{"compound": "Ag4 Sc3", "space_group": "No. 139", "method": "DFT (r2SCAN)", "interstitial electron count per f.u.": 0.10}
{"compound": "Hf3NbN4", "space_group": "Pm-3m", "method": "DFT (r2SCAN)", "bulk modulus K [GPa]": 291}
{"compound": "As1 Be2 Ge2 P3(11-1)", "space_group": "No. 5", "system": "top layer BeP, then GeP, from the bulk band edges", "method": "DFT (r2SCAN)", "valence band maximum below the vacuum level [eV]": 5.39}
{"compound": "baddeleyite-type titanium(IV) oxide", "space_group": "No. 14", "system": "electron carriers", "method": "r²SCAN+SOC", "thermopower at 600 K for a doping level of 1e+18 cm⁻³ [μV/K]": -835, "thermopower at 600 K for a doping level of 1e+19 cm⁻³ [μV/K]": -636, "thermopower at 600 K for a doping level of 1e+20 cm⁻³ [μV/K]": -438, "thermopower at 600 K for a doping level of 1e+21 cm⁻³ [μV/K]": -242}
{"compound": "F5 In1 Zr1", "space_group": "No. 14", "method": "hybrid DFT (HSE06)", "calculated E_g (direct) [eV]": 4.21, "calculated energy gap including spin-orbit interaction [eV]": 4.17}
{"compound": "Ag2 O4 Si1 Zn1", "space_group": "No. 82", "method": "DFT (r2SCAN)", "linear pressure coefficient of E_g [meV/GPa]": 5.5, "calculated volumetric deformation potential of the energy gap [eV]": -0.64, "calculated rate of change of the minimum vertical gap with the natural logarithm of volume [eV]": -0.31, "bulk modulus B [GPa]": 117}
{"compound": "La2Rh4Ge3Bi", "space_group": "P-4m2", "method": "DFT (r2SCAN)", "ħω_p (intraband, unscreened) [eV]": 3.91, "minimum Drude plasma frequency over polarization directions [eV]": 2.36, "energy of the lowest plasmon mode [eV]": 14.51, "−ε_1/ε_2 at 633 nm": 0.17, "solar-weighted absorptance of an optically thick sample [%]": 44, "VLT (10 nm film) [%]": 34}
{"compound": "Be1 K1 Se3 V1", "space_group": "No. 63", "method": "DFT (r2SCAN)", "distance between the nearest beryllium and selenium atoms [Å]": 2.23, "distance between the nearest vanadium and selenium atoms [Å]": 2.58, "distance between the nearest potassium and selenium atoms [Å]": 3.29}
{"compound": "O14 P2 Pb3 Te1 Zn3", "space_group": "No. 150", "method": "DFT (r2SCAN)", "EFG V_zz (Pb) [×10²¹ V/m²]": -31.0, "η_Q(Pb)": 0.45, "EFG V_zz (Zn) [×10²¹ V/m²]": -5.39, "η_Q(Zn)": 0.61, "abs(C_Q) for Zn [MHz]": 15.9, "highest pure quadrupole resonance frequency of zinc [MHz]": 4.49}
{"compound": "Cl1 Se1 Ta1", "space_group": "No. 11", "method": "r²SCAN+rVV10", "average volume per atom [Å3/atom]": 22.5}
{"compound": "Al2 Hg1 Li8", "space_group": "No. 166", "method": "DFT (r2SCAN)", "wavelength at the reflectance minimum [nm]": 470, "reflectivity at the dip wavelength [%]": 21}
{"compound": "Hf3 N1 Zn1", "space_group": "No. 63", "method": "DFT (r2SCAN)", "formation energy per atom [eV/atom]": -0.98}
{"compound": "AuVS2", "space_group": "P63/mmc", "method": "DFT (r2SCAN)", "rms atomic displacement of gold per Cartesian direction at 0 K [Å]": 0.038, "rms atomic displacement of vanadium per Cartesian direction at 0 K [Å]": 0.038, "rms atomic displacement of sulfur per Cartesian direction at 0 K [Å]": 0.044}
{"compound": "Ca1 Cr1 O3", "space_group": "No. 2", "method": "r²SCAN+U", "width of the fully spin-polarized energy window below the VBM [eV]": 1.38, "absolute difference between majority- and minority-spin CBM energies [eV]": 1.72}
{"compound": "MgNiF5", "space_group": "C2/c", "method": "r²SCAN+U", "electron effective mass [m0]": 3.60}
{"compound": "Cu1 O4 P1 Tl1", "space_group": "No. 15", "system": "600 K", "method": "DFT (r2SCAN)", "frequency at 50% cumulative lattice thermal conductivity [cm^-1]": 71, "frequency at 90% cumulative lattice thermal conductivity [cm^-1]": 417}